Computed values

Q: What does DFT (r2SCAN) give for CrPd6In [P4/mmm]?
A: The 11 component of the elastic stiffness tensor in Voigt notation is 196 GPa, the 12 component of the elastic stiffness tensor in Voigt notation is 147 GPa, the 13 component of the elastic stiffness tensor in Voigt notation is 147 GPa, the 33 component of the elastic stiffness tensor in Voigt notation is 195 GPa, the 44 component of the elastic stiffness tensor in Voigt notation is 77.3 GPa and the 66 component of the elastic stiffness tensor in Voigt notation is 79.7 GPa.

Q: What does DFT (r2SCAN) give for ordered Mn2Ga0.5Al0.5 [P-1, triclinic]?
A: The 24 component of the elastic stiffness tensor in Voigt notation is 0.5 GPa, the 25 component of the elastic stiffness tensor in Voigt notation is 25.1 GPa, the 26 component of the elastic stiffness tensor in Voigt notation is -9.0 GPa, the 34 component of the elastic stiffness tensor in Voigt notation is -8.8 GPa, the 35 component of the elastic stiffness tensor in Voigt notation is 7.5 GPa and the 36 component of the elastic stiffness tensor in Voigt notation is 2.5 GPa.

Task: estimate the r²SCAN+rVV10 result for C9H10NO9Sm [P-1, triclinic].
Answer: 11 component of the elastic stiffness tensor in Voigt notation 23.7 GPa, 12 component of the elastic stiffness tensor in Voigt notation 14.9 GPa, 13 component of the elastic stiffness tensor in Voigt notation 11.2 GPa, 22 component of the elastic stiffness tensor in Voigt notation 30.0 GPa, 23 component of the elastic stiffness tensor in Voigt notation 11.7 GPa and 33 component of the elastic stiffness tensor in Voigt notation 68.6 GPa

Q: What does DFT (r2SCAN) give for WBi6O12 [R-3, rhombohedral]?
A: The 11 component of the elastic stiffness tensor in Voigt notation is 101 GPa, the 12 component of the elastic stiffness tensor in Voigt notation is 43.4 GPa, the 13 component of the elastic stiffness tensor in Voigt notation is 35.5 GPa, the 33 component of the elastic stiffness tensor in Voigt notation is 191 GPa, the 44 component of the elastic stiffness tensor in Voigt notation is 26.4 GPa and the 14 component of the elastic stiffness tensor in Voigt notation is 14.6 GPa.

Q: What does DFT (r2SCAN) give for ordered Sc2Mg0.5Zn2.5 [P4/mmm, tetragonal]?
A: The 11 component of the elastic stiffness tensor in Voigt notation is 110 GPa, the 12 component of the elastic stiffness tensor in Voigt notation is 58.2 GPa, the 13 component of the elastic stiffness tensor in Voigt notation is 59.1 GPa, the 33 component of the elastic stiffness tensor in Voigt notation is 110 GPa, the 44 component of the elastic stiffness tensor in Voigt notation is 66.9 GPa and the 66 component of the elastic stiffness tensor in Voigt notation is 70.6 GPa.

Q: What does r²SCAN+rVV10 give for defect chalcopyrite Al2CdSe4 [I-4, tetragonal]?
A: The 16 component of the elastic stiffness tensor in Voigt notation is -1.5 GPa.

Task: estimate the DFT (r2SCAN) result for ZrTi4Rh [C2/m].
Answer: 46 component of the elastic stiffness tensor in Voigt notation 4.2 GPa

Task: estimate the DFT (r2SCAN) result for BiAg4Mg5 [P4/mmm, tetragonal].
Answer: 11 component of the elastic stiffness tensor in Voigt notation 81.1 GPa, 12 component of the elastic stiffness tensor in Voigt notation 56.6 GPa, 13 component of the elastic stiffness tensor in Voigt notation 53.4 GPa, 33 component of the elastic stiffness tensor in Voigt notation 74.3 GPa, 44 component of the elastic stiffness tensor in Voigt notation 14.3 GPa and 66 component of the elastic stiffness tensor in Voigt notation 41.1 GPa

Task: estimate the DFT (r2SCAN) result for Cr23C6-type Al3Co20B6.
Answer: 11 component of the elastic stiffness tensor in Voigt notation 333 GPa, 12 component of the elastic stiffness tensor in Voigt notation 168 GPa and 44 component of the elastic stiffness tensor in Voigt notation 131 GPa

Q: What does DFT (r2SCAN) give for Ti4CN3 [P2/c, monoclinic]?
A: The 11 component of the elastic stiffness tensor in Voigt notation is 555 GPa, the 12 component of the elastic stiffness tensor in Voigt notation is 146 GPa, the 13 component of the elastic stiffness tensor in Voigt notation is 150 GPa, the 22 component of the elastic stiffness tensor in Voigt notation is 562 GPa, the 23 component of the elastic stiffness tensor in Voigt notation is 158 GPa and the 33 component of the elastic stiffness tensor in Voigt notation is 549 GPa.

Q: What does DFT (r2SCAN) give for Pd6PtAu [C2/m]?
A: The 46 component of the elastic stiffness tensor in Voigt notation is 0.7 GPa.

Task: estimate the r²SCAN+rVV10 result for C10H8N2O [P-1].
Answer: 11 component of the elastic stiffness tensor in Voigt notation 19.9 GPa, 12 component of the elastic stiffness tensor in Voigt notation 6.9 GPa, 13 component of the elastic stiffness tensor in Voigt notation 5.0 GPa, 22 component of the elastic stiffness tensor in Voigt notation 22.0 GPa, 23 component of the elastic stiffness tensor in Voigt notation 5.6 GPa and 33 component of the elastic stiffness tensor in Voigt notation 29.2 GPa

Q: What does DFT (r2SCAN) give for GaCaAs [Cmcm, orthorhombic]?
A: The 11 component of the elastic stiffness tensor in Voigt notation is 127 GPa, the 12 component of the elastic stiffness tensor in Voigt notation is 20.1 GPa, the 13 component of the elastic stiffness tensor in Voigt notation is 25.4 GPa, the 22 component of the elastic stiffness tensor in Voigt notation is 116 GPa, the 23 component of the elastic stiffness tensor in Voigt notation is 28.7 GPa and the 33 component of the elastic stiffness tensor in Voigt notation is 125 GPa.

Q: What does DFT (r2SCAN) give for MgRh5In4 [P4/mmm]?
A: The 11 component of the elastic stiffness tensor in Voigt notation is 234 GPa, the 12 component of the elastic stiffness tensor in Voigt notation is 128 GPa, the 13 component of the elastic stiffness tensor in Voigt notation is 121 GPa, the 33 component of the elastic stiffness tensor in Voigt notation is 246 GPa, the 44 component of the elastic stiffness tensor in Voigt notation is 88.2 GPa and the 66 component of the elastic stiffness tensor in Voigt notation is 91.5 GPa.

Task: estimate the r²SCAN+rVV10 result for AlPSe4 [I222, orthorhombic].
Answer: 44 component of the elastic stiffness tensor in Voigt notation 11.1 GPa, 55 component of the elastic stiffness tensor in Voigt notation 6.9 GPa and 66 component of the elastic stiffness tensor in Voigt notation 1.3 GPa

Task: estimate the DFT (r2SCAN) result for AlPt2TiCa [I-4m2, tetragonal].
Answer: 11 component of the elastic stiffness tensor in Voigt notation 135 GPa, 12 component of the elastic stiffness tensor in Voigt notation 101 GPa, 13 component of the elastic stiffness tensor in Voigt notation 102 GPa, 33 component of the elastic stiffness tensor in Voigt notation 188 GPa, 44 component of the elastic stiffness tensor in Voigt notation 35.0 GPa and 66 component of the elastic stiffness tensor in Voigt notation 51.5 GPa

Task: estimate the r²SCAN+U result for MnP2O7 [P-1, triclinic].
Answer: 24 component of the elastic stiffness tensor in Voigt notation 0.7 GPa, 25 component of the elastic stiffness tensor in Voigt notation 23.3 GPa, 26 component of the elastic stiffness tensor in Voigt notation -11.9 GPa, 34 component of the elastic stiffness tensor in Voigt notation 9.3 GPa, 35 component of the elastic stiffness tensor in Voigt notation -9.3 GPa and 36 component of the elastic stiffness tensor in Voigt notation -25.6 GPa

Q: What does r²SCAN+U give for NiZnLa2O6 [R-3, rhombohedral]?
A: The 11 component of the elastic stiffness tensor in Voigt notation is 250 GPa, the 12 component of the elastic stiffness tensor in Voigt notation is 141 GPa, the 13 component of the elastic stiffness tensor in Voigt notation is 125 GPa, the 33 component of the elastic stiffness tensor in Voigt notation is 292 GPa, the 44 component of the elastic stiffness tensor in Voigt notation is 72.2 GPa and the 14 component of the elastic stiffness tensor in Voigt notation is 10.1 GPa.

Task: estimate the DFT (r2SCAN) result for CsCl-type HgPr.
Answer: 11 component of the elastic stiffness tensor in Voigt notation 78.4 GPa, 12 component of the elastic stiffness tensor in Voigt notation 51.9 GPa and 44 component of the elastic stiffness tensor in Voigt notation 22.9 GPa

Q: What does r²SCAN+rVV10 give for SnAsSe4 [C2/m, monoclinic]?
A: The 44 component of the elastic stiffness tensor in Voigt notation is 24.1 GPa, the 55 component of the elastic stiffness tensor in Voigt notation is 18.1 GPa, the 66 component of the elastic stiffness tensor in Voigt notation is 14.3 GPa, the 15 component of the elastic stiffness tensor in Voigt notation is -6.2 GPa, the 25 component of the elastic stiffness tensor in Voigt notation is -15.5 GPa and the 35 component of the elastic stiffness tensor in Voigt notation is -22.8 GPa.

Task: estimate the r²SCAN+rVV10 result for AgP15 [P-1].
Answer: 44 component of the elastic stiffness tensor in Voigt notation 25.3 GPa, 55 component of the elastic stiffness tensor in Voigt notation 16.4 GPa, 66 component of the elastic stiffness tensor in Voigt notation 38.3 GPa, 14 component of the elastic stiffness tensor in Voigt notation -2.1 GPa, 15 component of the elastic stiffness tensor in Voigt notation -9.2 GPa and 16 component of the elastic stiffness tensor in Voigt notation 15.5 GPa

Q: What does r²SCAN+rVV10 give for ScPSe2S2 [P-1, triclinic]?
A: The 24 component of the elastic stiffness tensor in Voigt notation is -1.5 GPa, the 25 component of the elastic stiffness tensor in Voigt notation is 0.5 GPa, the 26 component of the elastic stiffness tensor in Voigt notation is -4.8 GPa, the 34 component of the elastic stiffness tensor in Voigt notation is 2.9 GPa, the 35 component of the elastic stiffness tensor in Voigt notation is -0.4 GPa and the 36 component of the elastic stiffness tensor in Voigt notation is 0.5 GPa.

Task: estimate the DFT (r2SCAN) result for Ca5Mg4In4 [I4/m].
Answer: 11 component of the elastic stiffness tensor in Voigt notation 43.2 GPa, 12 component of the elastic stiffness tensor in Voigt notation 30.2 GPa, 13 component of the elastic stiffness tensor in Voigt notation 32.4 GPa, 33 component of the elastic stiffness tensor in Voigt notation 46.6 GPa, 44 component of the elastic stiffness tensor in Voigt notation 27.4 GPa and 66 component of the elastic stiffness tensor in Voigt notation 22.2 GPa

Q: What does DFT (r2SCAN) give for ZrScGe4 [Amm2, orthorhombic]?
A: The 11 component of the elastic stiffness tensor in Voigt notation is 219 GPa, the 12 component of the elastic stiffness tensor in Voigt notation is 71.3 GPa, the 13 component of the elastic stiffness tensor in Voigt notation is 56.8 GPa, the 22 component of the elastic stiffness tensor in Voigt notation is 188 GPa, the 23 component of the elastic stiffness tensor in Voigt notation is 57.9 GPa and the 33 component of the elastic stiffness tensor in Voigt notation is 137 GPa.

Q: What does DFT (r2SCAN) give for Y3Ag4Al4 [Immm]?
A: The 44 component of the elastic stiffness tensor in Voigt notation is 52.0 GPa, the 55 component of the elastic stiffness tensor in Voigt notation is 54.3 GPa and the 66 component of the elastic stiffness tensor in Voigt notation is 54.3 GPa.

Task: estimate the r²SCAN+rVV10 result for La9Sb5O5 [P4/n].
Answer: 11 component of the elastic stiffness tensor in Voigt notation 144 GPa, 12 component of the elastic stiffness tensor in Voigt notation 49.0 GPa, 13 component of the elastic stiffness tensor in Voigt notation 31.4 GPa, 33 component of the elastic stiffness tensor in Voigt notation 151 GPa, 44 component of the elastic stiffness tensor in Voigt notation 23.5 GPa and 66 component of the elastic stiffness tensor in Voigt notation 32.1 GPa

Q: What does DFT (r2SCAN) give for VCrS3 [P2_1/m, monoclinic]?
A: The 11 component of the elastic stiffness tensor in Voigt notation is 117 GPa, the 12 component of the elastic stiffness tensor in Voigt notation is 38.5 GPa, the 13 component of the elastic stiffness tensor in Voigt notation is 38.6 GPa, the 22 component of the elastic stiffness tensor in Voigt notation is 168 GPa, the 23 component of the elastic stiffness tensor in Voigt notation is 44.5 GPa and the 33 component of the elastic stiffness tensor in Voigt notation is 121 GPa.

Task: estimate the DFT (r2SCAN) result for W2Nb3B6 [Cmmm, orthorhombic].
Answer: 44 component of the elastic stiffness tensor in Voigt notation 239 GPa, 55 component of the elastic stiffness tensor in Voigt notation 258 GPa and 66 component of the elastic stiffness tensor in Voigt notation 213 GPa

Task: estimate the DFT (r2SCAN) result for Fe3Tl2S4 [Ibam, orthorhombic].
Answer: 11 component of the elastic stiffness tensor in Voigt notation 67.3 GPa, 12 component of the elastic stiffness tensor in Voigt notation 31.9 GPa, 13 component of the elastic stiffness tensor in Voigt notation 27.9 GPa, 22 component of the elastic stiffness tensor in Voigt notation 62.7 GPa, 23 component of the elastic stiffness tensor in Voigt notation 32.1 GPa and 33 component of the elastic stiffness tensor in Voigt notation 62.7 GPa

Task: estimate the DFT (r2SCAN) result for WCa3O6 [R-3, rhombohedral].
Answer: 11 component of the elastic stiffness tensor in Voigt notation 205 GPa, 12 component of the elastic stiffness tensor in Voigt notation 74.7 GPa, 13 component of the elastic stiffness tensor in Voigt notation 87.0 GPa, 33 component of the elastic stiffness tensor in Voigt notation 163 GPa, 44 component of the elastic stiffness tensor in Voigt notation 48.6 GPa and 14 component of the elastic stiffness tensor in Voigt notation -0.1 GPa

Q: What does r²SCAN+rVV10 give for C14H22Cd2N6O12 [P-1, triclinic]?
A: The 11 component of the elastic stiffness tensor in Voigt notation is 41.5 GPa, the 12 component of the elastic stiffness tensor in Voigt notation is 12.0 GPa, the 13 component of the elastic stiffness tensor in Voigt notation is 17.3 GPa, the 22 component of the elastic stiffness tensor in Voigt notation is 43.9 GPa, the 23 component of the elastic stiffness tensor in Voigt notation is 12.7 GPa and the 33 component of the elastic stiffness tensor in Voigt notation is 34.9 GPa.

Task: estimate the r²SCAN+U result for MoNbCrO6 [C2/c, monoclinic].
Answer: 11 component of the elastic stiffness tensor in Voigt notation 364 GPa, 12 component of the elastic stiffness tensor in Voigt notation 167 GPa, 13 component of the elastic stiffness tensor in Voigt notation 175 GPa, 22 component of the elastic stiffness tensor in Voigt notation 387 GPa, 23 component of the elastic stiffness tensor in Voigt notation 161 GPa and 33 component of the elastic stiffness tensor in Voigt notation 279 GPa